Simulation summary

| compound | symmetry | method | result |
|---|---|---|---|
| Be2CdZnTe3Se | Cm | revPBE+D3 | volume of the unit cell 396.2 Å³; number of formula units Z 2 |
| GdZrTl | P63/mmc | PBE | volume of the unit cell 157.2 Å³; number of atoms in the cell 6 |
| BaMg2Ag3 | P4/mmm | PET-OMat-S (machine-learned potential) | volume of the unit cell 139.3 Å³; number of formula units Z 1 |
| Sc4AsS4 | I4/m | PBEsol | volume of the unit cell 349.4 Å³; number of formula units Z 2 |
| RuPt | P4/mmm | PET-OMat-S (machine-learned potential) | volume of the unit cell 29.29 Å³; number of atoms in the cell 2; volume per atom 14.64 Å³ |
| Cs3TaSb8 | C2 | r²SCAN | volume of the unit cell (24 atoms) 1152 Å³ |
| SnSi4Ge5 | R3m | PBEsol | volume of the unit cell (hexagonal axes) 677.0 Å³; number of formula units Z 3 |
| CaIn4Bi2 | C2/m | WC | volume of the unit cell 390.4 Å³; number of atoms in the cell 14 |
| Fe5Sb4 | Imm2 | PET-OMat-S (machine-learned potential) | volume of the unit cell 299.1 Å³; number of atoms in the cell 18 |
| Hf3FeIr2 | P4/mmm | SOGGA | volume of the unit cell 97.77 Å³; number of atoms in the cell 6; volume per atom 16.30 Å³ |
| CaYbH4 | P21/m | r²SCAN | volume of the unit cell (12 atoms) 136.3 Å³ |
| RuBiSb | P21/c | MACE-MPA-0 (machine-learned potential) | volume of the unit cell (Z = 4) 279.4 Å³; volume per atom 23.28 Å³ |
| CoNi2Pd2 | I4/mmm | EAM (force field) | volume of the unit cell 126.8 Å³; number of formula units Z 2 |
| wurtzite aluminium phosphide | P63mc | PET-OMat-S (machine-learned potential) | volume of the unit cell 83.55 Å³; number of atoms in the cell 4 |
| CsRbSb2O5 | P1 | PBEsol | volume of the unit cell 183.6 Å³; number of formula units Z 1 |
| Li2TiO3 | C2/c | r²SCAN | volume of the unit cell (Z = 4) 206.0 Å³ |
| TaRu3 | P63/mmc | r²SCAN | volume of the unit cell 116.2 Å³; number of formula units Z 2 |
| AgAlSe2 | R-3m | HSE06 | volume of the unit cell (hexagonal axes) 279.6 Å³; number of atoms in the cell 12 |
| α-PbO2-type germanium oxide | Pbcn | PBEsol | volume of the unit cell (Z = 4) 110.8 Å³; volume per atom 9.231 Å³ |
| YGaO3 | P63/mmc | r²SCAN | volume of the unit cell 123.6 Å³; number of atoms in the cell 10 |
| RbPN2 | Fd-3m | MACE-MPA-0 (machine-learned potential) | volume of the unit cell (Z = 8) 436.1 Å³; volume per atom 13.63 Å³ |
| Cu2VO3 | P-1 | r2SCAN+U | volume of the unit cell (24 atoms) 269.8 Å³ |
| Zn8Sn | I4/mmm | PET-OMat-S (machine-learned potential) | volume of the unit cell 301.8 Å³; number of atoms in the cell 18 |
| Pb2SO5 | C2/m | PW91 | volume of the unit cell (32 atoms) 528.3 Å³ |
| Ti3Ni4 | R-3 | MEAM (force field) | volume of the unit cell (hexagonal axes, Z = 6) 552.9 Å³ |
| TiVCr | Imma | r²SCAN | volume of the unit cell (Z = 4) 168.2 Å³ |
| Mg3Zn2O5 | C2/m | SevenNet-l3i5 (machine-learned potential) | volume of the unit cell 197.3 Å³; number of atoms in the cell 20 |
| Au2MgSiTe4 | I-4 | PBEsol | volume of the unit cell 478.4 Å³; number of atoms in the cell 16 |
| Pd3CuNi2In6 | R-3 | r²SCAN | volume of the unit cell (hexagonal axes, Z = 3) 684.7 Å³ |
| lithium hexafluorogermanate | P-31m | vdW-DF2 | volume of the unit cell (9 atoms) 92.43 Å³; volume per atom 10.27 Å³ |
| antimonselite (antimony(III) selenide) | - | r²SCAN | volume of the unit cell (Z = 4) 586.6 Å³ |
| AgIn7Te4Se16 | I-4 | r2SCAN+rVV10 | volume of the unit cell (Z = 2) 1573 Å³ |